DFT results

monoclinic KLuW2O8 | B3LYP (remark: the highest polar mode's) | TO phonon at Γ 928 cm⁻¹
diamond-cubic Ge (space group Fd-3m) | BEEF-vdW | TO phonon at Γ 270 cm⁻¹ | LO phonon at Γ 270 cm⁻¹ [measured: zone-centre TO phonon 298 cm⁻¹ (diamond, 300 K, Raman phonon), zone-centre LO phonon 300 cm⁻¹ (diamond, degenerate with TO)]